| formula | symmetry | case | theory | result |
|---|---|---|---|---|
| bismuth vanadium oxide Bi4V2O11 | P2_1/c, No. 14 | - | HSE06 hybrid DFT | theoretical bandgap 3.55 eV |
| Ba2CaAg2 | P4/mbm | - | r2SCAN meta-GGA | average volume per atom 36.8 A^3/atom |
| platinum titanium oxide Pt3TiO8 | P-1, No. 2 | temperature: 300, grain: 50 | Boltzmann equation in PET-MAD, on a structure that the potential relaxed and DFT didn't | κ_l,avg (grain size 50 nm, 300 K, MLIP-BTE) 7.37 W/(m·K) |
| intermetallic Fe2CoPt6 | Fmmm, No. 69 | - | r2SCAN meta-GGA | principal component of the electric field gradient at the iron site -1.63 ×10²¹ V/m²; quadrupole asymmetry parameter for iron 0.15; principal component of the electric field gradient at the cobalt site -3.64 ×10²¹ V/m²; quadrupole asymmetry parameter for cobalt 0.27; absolute value of the nuclear quadrupole coupling constant of cobalt 37.0 MHz; frequency of the uppermost Co NQR line 7.86 MHz |